{"formula": "Ti3HfC3Si", "sg": "#160", "case": "+1% axial strain in the [0001] direction", "xc": "PBEsol+DMFT", "maximum dynamically screened moment of a d shell in the paramagnetic state [Bohr magnetons]": 0.073, "maximum equal-time d-shell moment [Bohr magnetons]": 1.532, "ratio of the quasiparticle effective mass to the band mass": 1.081}
{"formula": "α-BeBr2", "xc": "r2SCAN", "hole polaron binding energy (Fröhlich model) [meV]": 137, "electron polaron binding energy (Fröhlich model) [meV]": 56}
{"formula": "Na7VO6", "sg": "Pna21", "xc": "r2SCAN", "formation enthalpy [eV atom⁻¹]": -1.9}
{"formula": "Pt5As2", "sg": "#15", "xc": "r2SCAN", "mean Bader charge on platinum atoms [e]": -0.19, "mean Bader charge on arsenic atoms [e]": 0.48}
{"formula": "K2PbCdCl6", "sg": "P4mm", "xc": "r2SCAN+rVV10", "energy above hull (E_hull) [meV/atom]": 103, "E_coh [eV atom⁻¹]": 3.13, "theoretical density [g cm⁻³]": 3.19, "heat of formation with spin-orbit effects included [eV atom⁻¹]": -1.680}
{"formula": "In2O3", "sg": "#12", "case": "+3% strain along the [100] axis, no transverse cell relaxation", "xc": "PBEsol", "lowest zone-centre optic mode frequency (negative when imaginary) [1/cm]": 56.68}
{"formula": "CrPbCs2Br6", "sg": "#139", "xc": "r2SCAN+U+rVV10", "formation enthalpy [eV atom⁻¹]": -1.4}
{"formula": "UCaBa2O6", "sg": "#14", "xc": "r2SCAN", "U a-axis RMS displacement at 298 K [Å]": 0.060, "r.m.s. amplitude of vibration of uranium parallel to the b axis at 298 K [Å]": 0.061, "square root of the c-axis mean-square displacement (MSD) of U at 298 K [Å]": 0.062, "O a-axis RMS displacement at 298 K [Å]": 0.109, "r.m.s. amplitude of vibration of oxygen parallel to the b axis at 298 K [Å]": 0.120, "square root of the c-axis mean-square displacement (MSD) of O at 298 K [Å]": 0.112}
{"formula": "Cs3RbHg2Sn2", "sg": "Pm", "xc": "r2SCAN", "effective mass of holes at an angle of 11° to [10−1] [m0]": 0.82, "b-axis hole effective mass [m0]": 2.5, "effective mass of holes at an angle of 8° to [101] [m0]": 2.6}
{"formula": "zinc-blende Ge0.5Si0.5", "case": "substitutional iridium impurity at the germanium site (Ir(Ge))", "xc": "r2SCAN with HSE06 band edges", "reorganisation energy λ for hole capture by a centre of charge -1 [eV]": 0.20, "⟨ħω⟩ (h⁺ capture, initial q = -1) [meV]": 30, "lower limit of the Huang-Rhys parameter for hole capture at q = -1": 6.8}
{"formula": "Ag4OF2", "sg": "#12", "xc": "r2SCAN", "Ag-4d N(E_F) per eV per Ag atom": 0.027, "O-2p N(E_F) per eV per O atom": 0.14, "F-2p N(E_F) per eV per F atom": 0.011}
{"formula": "PtNi4V5", "sg": "#123", "xc": "r2SCAN", "slope of ln(magnetic moment) vs. ln(volume)": 6.48, "hydrostatic bulk modulus [GPa]": 203}